Calculated properties

Crystal & Space group & Theory & a-axis hole effective mass [m_e] \\
\hline
Na2VO(SO4)2 & P212121 & r²SCAN+U & 3.9 \\